MnAgZn4 (P4/mmm) by r²SCAN -> ħω_p (intraband, unscreened) 6.53 eV, minimum unscreened plasma energy over polarizations 6.20 eV, lowest bulk plasmon energy 12.07 eV, plasmonic quality factor −ε1/ε2 at 633 nm 0.44, solar-weighted absorptance of an optically thick sample 28 %, daylight transmission at 10 nm thickness 19 %
Ba3PdAu (Amm2) by r²SCAN -> ħω_p (intraband, unscreened) 1.75 eV, minimum unscreened plasma energy over polarizations 1.46 eV, lowest bulk plasmon energy 8.29 eV, plasmonic quality factor −ε1/ε2 at 633 nm 0.30, solar-weighted absorptance of an optically thick sample 50 %, daylight transmission at 10 nm thickness 50 %
Sc4ZrP5 (Immm) by r²SCAN -> ħω_p (intraband, unscreened) 3.51 eV, minimum unscreened plasma energy over polarizations 2.81 eV, lowest bulk plasmon energy 18.01 eV, solar-weighted absorptance of an optically thick sample 58 %, daylight transmission at 10 nm thickness 33 %, width of the hyperbolic region 0.00 eV
Zr3NiSb7 (Pnma) by r²SCAN -> ħω_p (intraband, unscreened) 2.04 eV, minimum unscreened plasma energy over polarizations 0.82 eV, lowest bulk plasmon energy 16.95 eV, solar-weighted absorptance of an optically thick sample 44 %, daylight transmission at 10 nm thickness 18 %, width of the hyperbolic region 0.00 eV
MnFe2 (I41/amd) by r²SCAN -> ħω_p (intraband, unscreened) 2.42 eV, minimum unscreened plasma energy over polarizations 1.51 eV, lowest bulk plasmon energy 11.25 eV, plasmonic quality factor −ε1/ε2 at 633 nm 0.28, solar-weighted absorptance of an optically thick sample 36 %, daylight transmission at 10 nm thickness 20 %
MnCo3N (Pm-3m) by r²SCAN -> ħω_p (intraband, unscreened) 2.95 eV, lowest bulk plasmon energy 12.95 eV, solar-weighted absorptance of an optically thick sample 52 %, daylight transmission at 10 nm thickness 22 %, mean ε2 over 800–2500 nm (interband only, no Drude term) 15
YRhPdGe2 (P4/nmm) by r²SCAN -> ħω_p (intraband, unscreened) 4.52 eV, minimum unscreened plasma energy over polarizations 3.48 eV, lowest bulk plasmon energy 15.39 eV, plasmonic quality factor −ε1/ε2 at 633 nm 0.34, solar-weighted absorptance of an optically thick sample 41 %, daylight transmission at 10 nm thickness 33 %
TaNb2W3Mo6 (Immm) by r²SCAN -> ħω_p (intraband, unscreened) 7.23 eV, minimum unscreened plasma energy over polarizations 7.14 eV, lowest bulk plasmon energy 11.39 eV, plasmonic quality factor −ε1/ε2 at 633 nm 0.14, solar-weighted absorptance of an optically thick sample 35 %, daylight transmission at 10 nm thickness 20 %
Y3RuRh2 (Cmmm) by r²SCAN -> ħω_p (intraband, unscreened) 4.96 eV, minimum unscreened plasma energy over polarizations 4.89 eV, lowest bulk plasmon energy 11.43 eV, plasmonic quality factor −ε1/ε2 at 633 nm 0.31, solar-weighted absorptance of an optically thick sample 41 %, daylight transmission at 10 nm thickness 40 %
TaAs (P-6m2) by r²SCAN -> ħω_p (intraband, unscreened) 1.92 eV, minimum unscreened plasma energy over polarizations 1.68 eV, lowest bulk plasmon energy 21.10 eV, solar-weighted absorptance of an optically thick sample 51 %, daylight transmission at 10 nm thickness 21 %, width of the hyperbolic region 0.00 eV
LaNbPO (P4/nmm) by r²SCAN -> ħω_p (intraband, unscreened) 3.14 eV, minimum unscreened plasma energy over polarizations 0.59 eV, lowest bulk plasmon energy 15.36 eV, solar-weighted absorptance of an optically thick sample 62 %, daylight transmission at 10 nm thickness 39 %, width of the hyperbolic region 0.48 eV
ZnBi (P63/mmc) by r2SCAN+rVV10 -> ħω_p (intraband, unscreened) 8.41 eV, minimum unscreened plasma energy over polarizations 7.57 eV, lowest bulk plasmon energy 12.68 eV, plasmonic quality factor −ε1/ε2 at 633 nm 0.71, solar-weighted absorptance of an optically thick sample 23 %, daylight transmission at 10 nm thickness 17 %
La8Ga2Sn (C2/m) by r²SCAN -> ħω_p (intraband, unscreened) 2.12 eV, minimum unscreened plasma energy over polarizations 1.85 eV, lowest bulk plasmon energy 10.63 eV, plasmonic quality factor −ε1/ε2 at 633 nm 0.30, solar-weighted absorptance of an optically thick sample 36 %, daylight transmission at 10 nm thickness 20 %
HfNbGaC (P-3m1) by r²SCAN -> ħω_p (intraband, unscreened) 3.02 eV, minimum unscreened plasma energy over polarizations 2.90 eV, lowest bulk plasmon energy 18.47 eV, solar-weighted absorptance of an optically thick sample 47 %, daylight transmission at 10 nm thickness 23 %, width of the hyperbolic region 0.00 eV
LaZrP2 (R-3m) by r²SCAN -> ħω_p (intraband, unscreened) 4.53 eV, minimum unscreened plasma energy over polarizations 4.34 eV, lowest bulk plasmon energy 16.19 eV, solar-weighted absorptance of an optically thick sample 57 %, daylight transmission at 10 nm thickness 38 %, width of the hyperbolic region 0.00 eV
Sc4Pd2CuGa (R-3m) by r²SCAN -> ħω_p (intraband, unscreened) 4.45 eV, minimum unscreened plasma energy over polarizations 4.34 eV, lowest bulk plasmon energy 12.99 eV, plasmonic quality factor −ε1/ε2 at 633 nm 0.22, solar-weighted absorptance of an optically thick sample 42 %, daylight transmission at 10 nm thickness 50 %
ScAgIn (P-62m) by r²SCAN -> ħω_p (intraband, unscreened) 2.85 eV, minimum unscreened plasma energy over polarizations 1.52 eV, lowest bulk plasmon energy 11.61 eV, plasmonic quality factor −ε1/ε2 at 633 nm 0.18, solar-weighted absorptance of an optically thick sample 43 %, daylight transmission at 10 nm thickness 28 %
Mg2RhCu3 (R-3m) by r²SCAN -> ħω_p (intraband, unscreened) 5.30 eV, minimum unscreened plasma energy over polarizations 4.98 eV, lowest bulk plasmon energy 10.76 eV, plasmonic quality factor −ε1/ε2 at 633 nm 0.46, solar-weighted absorptance of an optically thick sample 32 %, daylight transmission at 10 nm thickness 21 %
Rh5Ga2As (Pbam) by r²SCAN -> ħω_p (intraband, unscreened) 2.62 eV, minimum unscreened plasma energy over polarizations 2.24 eV, lowest bulk plasmon energy 20.67 eV, solar-weighted absorptance of an optically thick sample 41 %, daylight transmission at 10 nm thickness 17 %, width of the hyperbolic region 0.00 eV
EuAuIn4 (Cmcm) by r²SCAN -> ħω_p (intraband, unscreened) 4.04 eV, minimum unscreened plasma energy over polarizations 3.61 eV, lowest bulk plasmon energy 11.49 eV, plasmonic quality factor −ε1/ε2 at 633 nm 0.55, solar-weighted absorptance of an optically thick sample 30 %, daylight transmission at 10 nm thickness 18 %
Nb3W5 (Im-3m) by r²SCAN -> ħω_p (intraband, unscreened) 7.58 eV, lowest bulk plasmon energy 14.88 eV, plasmonic quality factor −ε1/ε2 at 633 nm 0.23, solar-weighted absorptance of an optically thick sample 35 %, daylight transmission at 10 nm thickness 21 %, mean ε2 over 800–2500 nm (interband only, no Drude term) 30
Ca4MgAg (P4/mmm) by r²SCAN -> ħω_p (intraband, unscreened) 4.53 eV, minimum unscreened plasma energy over polarizations 4.30 eV, lowest bulk plasmon energy 9.64 eV, plasmonic quality factor −ε1/ε2 at 633 nm 2.3, solar-weighted absorptance of an optically thick sample 26 %, daylight transmission at 10 nm thickness 62 %
HfNb2As (Cmcm) by r²SCAN -> ħω_p (intraband, unscreened) 3.67 eV, minimum unscreened plasma energy over polarizations 3.53 eV, lowest bulk plasmon energy 20.09 eV, solar-weighted absorptance of an optically thick sample 46 %, daylight transmission at 10 nm thickness 21 %, width of the hyperbolic region 0.00 eV
LaHfSn3 (P63/mmc) by r²SCAN -> ħω_p (intraband, unscreened) 2.69 eV, lowest bulk plasmon energy 13.60 eV, solar-weighted absorptance of an optically thick sample 44 %, daylight transmission at 10 nm thickness 18 %, width of the hyperbolic region 0.00 eV, mean ε2 over 800–2500 nm (interband only, no Drude term) 33
Sr2InSn5 (Immm) by r²SCAN -> ħω_p (intraband, unscreened) 6.46 eV, minimum unscreened plasma energy over polarizations 6.13 eV, lowest bulk plasmon energy 12.35 eV, plasmonic quality factor −ε1/ε2 at 633 nm 1.4, solar-weighted absorptance of an optically thick sample 21 %, daylight transmission at 10 nm thickness 25 %
Sr4GeP (P4/mmm) by r²SCAN -> ħω_p (intraband, unscreened) 2.30 eV, minimum unscreened plasma energy over polarizations 2.22 eV, lowest bulk plasmon energy 0.82 eV, transparency bandwidth above the plasmon resonance 0.41 eV, solar-weighted absorptance of an optically thick sample 71 %, daylight transmission at 10 nm thickness 53 %
Mg8AgZn2 (Immm) by r²SCAN -> ħω_p (intraband, unscreened) 5.93 eV, minimum unscreened plasma energy over polarizations 5.73 eV, lowest bulk plasmon energy 10.88 eV, plasmonic quality factor −ε1/ε2 at 633 nm 1.1, solar-weighted absorptance of an optically thick sample 22 %, daylight transmission at 10 nm thickness 15 %
BaLa5In6 (P2/m) by r²SCAN -> ħω_p (intraband, unscreened) 2.53 eV, minimum unscreened plasma energy over polarizations 2.19 eV, lowest bulk plasmon energy 11.24 eV, plasmonic quality factor −ε1/ε2 at 633 nm 0.16, solar-weighted absorptance of an optically thick sample 41 %, daylight transmission at 10 nm thickness 23 %
La4RhPtBr2 (P2/m) by r2SCAN+rVV10 -> ħω_p (intraband, unscreened) 2.45 eV, minimum unscreened plasma energy over polarizations 1.01 eV, lowest bulk plasmon energy 10.47 eV, solar-weighted absorptance of an optically thick sample 58 %, daylight transmission at 10 nm thickness 52 %, width of the hyperbolic region 0.00 eV
ThB6 (Pm-3m) by r²SCAN -> ħω_p (intraband, unscreened) 6.57 eV, lowest bulk plasmon energy 10.83 eV, plasmonic quality factor −ε1/ε2 at 633 nm 0.21, solar-weighted absorptance of an optically thick sample 42 %, daylight transmission at 10 nm thickness 59 %, mean ε2 over 800–2500 nm (interband only, no Drude term) 3.9
ScCuZn (P-6m2) by r²SCAN -> ħω_p (intraband, unscreened) 4.79 eV, minimum unscreened plasma energy over polarizations 4.36 eV, lowest bulk plasmon energy 12.90 eV, plasmonic quality factor −ε1/ε2 at 633 nm 1.1, solar-weighted absorptance of an optically thick sample 34 %, daylight transmission at 10 nm thickness 41 %
Er2CoGa8 (P4/mmm) by r²SCAN -> ħω_p (intraband, unscreened) 5.19 eV, minimum unscreened plasma energy over polarizations 3.37 eV, lowest bulk plasmon energy 14.83 eV, plasmonic quality factor −ε1/ε2 at 633 nm 0.11, solar-weighted absorptance of an optically thick sample 35 %, daylight transmission at 10 nm thickness 14 %